At the HSE12s level, Au4Li4Ge (I4/mmm) shows a unit cell volume (18 atoms) of 296.3 Å³.
At the DFT-LDA level, Ru2Ti2CN (Pm) shows a unit cell volume (Z = 1) of 67.79 Å³.
At the r2SCAN meta-GGA level, Ga2PSb (P3m1) shows a unit cell volume of 390.5 Å³, a number of formula units Z of 4 and a volume per atom of 24.41 Å³.
According to DFT (PBEsol), Cu2AgCo (P3m1) has a unit cell volume (Z = 1) of 50.42 Å³.